- Pd2ThSi2 (I4/mmm): r2SCAN F_vib(50 K) 33 meV atom⁻¹, F_vib(100 K) 28 meV atom⁻¹, F_vib(200 K) 9 meV atom⁻¹, F_vib(298 K) -21 meV atom⁻¹, F_vib(600 K) -157 meV atom⁻¹, F_vib(1000 K) -395 meV atom⁻¹
- Zn4Cu2Pt3 (C2/m): r2SCAN ρλ along the worst axis 14.1 ×10⁻¹⁶ Ω m²